crystal & space group & system & method & result \\
\hline
ScCoNiGe2 & No. 119 & - & PBEsol+DMFT & γel 15.295 mJ/(mol K²) \\
Zr5Ga3 & No. 193 & - & r2SCAN meta-GGA & energy above hull (E_hull) 4 meV atom⁻¹; energy of cohesion 5.20 eV/atom; DOS at the Fermi level 0.63 per eV per atom; bare electronic specific heat coefficient γ 11.92 mJ/(mol K²); D_calc 6.76 g/cm^3 \\
Hf2Se3 & Cc & - & r2SCAN, quasi-harmonic to first order, at constant pressure, with the electrons' part, if any & heat capacity at constant pressure at 300 K (r2SCAN) 122.0 J/(mol K) \\
HoNiGe & Pnma & - & ab initio molecular dynamics (r2SCAN, at a learned potential's melting point) & ΔH_fus (AIMD) 99.9 kJ/mol; volume expansion on melting ΔV/Vs 7.9 %; mean atomic volume of the crystal at the computed melting point from first-principles molecular dynamics 19.00 Å3/atom; DFT-MD liquid density ρL at the computed Tm 8.00 g/cm^3; mean self-diffusion coefficient D of the liquid at the calculated melting temperature from ab initio molecular dynamics 2.4 10⁻⁵ cm²/s; electronic density of states at the Fermi energy, N(EF), in the molten state at the predicted melting temperature (ab initio MD) 0.62 per eV and atom \\
Os3RuSe8 & No. 148 & - & PET-OMAD-S (machine-learned potential) & average linear CTE at 300 K 7.803 ppm/°C; thermodynamic Grüneisen parameter γth at 300 K 1.655; heat capacity at 300 K under constant pressure 280.3 J/(mol K); entropy at 298.15 K 345.8 J/(mol K) \\
YTi2In4 & No. 139 & - & r2SCAN meta-GGA & energy above hull (E_hull) 11 meV atom⁻¹; energy of cohesion 3.69 eV/atom; DOS at the Fermi level 0.53 per eV per atom; bare electronic specific heat coefficient γ 8.82 mJ/(mol K²); D_calc 6.96 g/cm^3 \\
MoFeIr2 & P4/mmm & - & PBEsol+DMFT & γel 9.568 mJ/(mol K²) \\
Y4Sb3Te & No. 47 & - & r2SCAN+rVV10 & energy above hull (E_hull) 2 meV atom⁻¹; energy of cohesion 5.02 eV/atom; DOS at the Fermi level 0.25 per eV per atom; bare electronic specific heat coefficient γ 4.64 mJ/(mol K²); D_calc 5.99 g/cm^3; formation energy per atom including spin-orbit coupling -1.485 eV/atom \\
Sr3Se2Te & No. 164 & - & r2SCAN meta-GGA & entropy at 298.15 K 254.46 J/(mol K) \\
K3BiO3 & No. 217 & - & r2SCAN meta-GGA & vibrational entropy S_vib at T = 50 K 30.8 J/(mol K); vibrational entropy S_vib at T = 100 K 82.6 J/(mol K); vibrational entropy S_vib at T = 200 K 165.9 J/(mol K); vibrational entropy S_vib at T = 298 K 225.4 J/(mol K); vibrational entropy S_vib at T = 600 K 339.5 J/(mol K); vibrational entropy S_vib at T = 1000 K 427.0 J/(mol K) \\
SrCo2PAs (100) & No. 107 & thickness t = 3.8 Å & PBEsol+DMFT & γel 35.650 mJ/(mol K²) \\
Ba2Cu2CoO2S2 & I4/mmm & - & r2SCAN meta-GGA & molar heat capacity at constant volume at 50 K 70.2 J/(mol K); molar heat capacity at constant volume at 100 K 135.0 J/(mol K); molar heat capacity at constant volume at 200 K 189.0 J/(mol K); molar heat capacity at constant volume at 298 K 206.1 J/(mol K); molar heat capacity at constant volume at 600 K 219.6 J/(mol K); molar heat capacity at constant volume at 1000 K 222.3 J/(mol K) \\
Li3Pa2ZrSe6 & No. 12 & - & r2SCAN meta-GGA & energy above hull (E_hull) 38 meV atom⁻¹; energy of cohesion 4.71 eV/atom; DOS at the Fermi level 0.39 per eV per atom; bare electronic specific heat coefficient γ 10.9 mJ/(mol K²); D_calc 6.46 g/cm^3; formation energy per atom including spin-orbit coupling -1.510 eV/atom \\
PtCuAl & - & slab cut parallel to the (110) plane, thickness ≈ 8 Å, Ni substituted for the outermost Cu & PBEsol+DMFT & γel 4.965 mJ/(mol K²) \\
Y3Nb3Ru10B4 & No. 38 & - & r2SCAN meta-GGA & energy above hull (E_hull) 0.0 meV atom⁻¹; energy of cohesion 6.49 eV/atom; DOS at the Fermi level 0.52 per eV per atom; bare electronic specific heat coefficient γ 24.6 mJ/(mol K²); D_calc 9.38 g/cm^3 \\
1T-PdSe2 & - & initial structure: C2/m & PBEsol+DMFT & γel 2.973 mJ/(mol K²) \\